- I41/amd MoB(001) on P4mm PbTiO3(100): r²SCAN+rVV10 (remark: this method failed a lab check: work of separation) work of separation per unit area 1.66 J/m^2
- AgAsS (010) surface (Pnma), terminated by a half-occupied layer of AgAsS over AgAsS: r2SCAN Ag surface-atom displacement along the outward normal, referenced to the slab center -0.99 Å, As surface-atom displacement along the outward normal, referenced to the slab center -0.33 Å, S surface-atom displacement along the outward normal, referenced to the slab center 0.08 Å
- double perovskite Ca2NiWO6: HSE06 high-frequency dielectric constant 4.40, refractive index (RI) 2.10, Δn 0.022, below-gap reflectance 0.125, clamped-ion polarisability 14.6 Å³ per formula unit
- CaAuSi (C2/m): r2SCAN CIE 1976 lightness 75, CIE a* 1, CIELAB b* -1, CIELAB chroma C* 1
- PtTiO4 (I41md): r2SCAN formation energy relative to the convex hull 18 meV/atom, cohesion energy 5.58 eV/atom, density ρ 7.94 g/cm^3, DFT+SOC formation energy -1.972 eV/atom
- Ag3Zn2Ga2 (C2/m): r2SCAN absolute value of eQV_zz/h at the gallium nucleus 22.8 MHz, max. NQR freq. (Ga) 12.2 MHz
- zinc-blende mercury selenide (F-43m): r²SCAN+rVV10 density ρ 8.00 g/cm^3, decomposition energy (negative if stable) 24 meV/atom, cohesion energy 1.93 eV/atom, DOS at E_F 0.01 per eV per atom; vs experiment: density = 8.25 g/cm³ (300 K), cohesive energy = 1.82 eV per atom (298 K)
- La2Zn7In (P-4m2): r2SCAN atomic volume 20.2 A^3/atom